ZnInAlO4 [Cmcm], Mg on In's site; r²SCAN with HSE06 band edges (remark: further charges may be stable); emission width at 300 K (electron capture at charge 0): 0.68 eV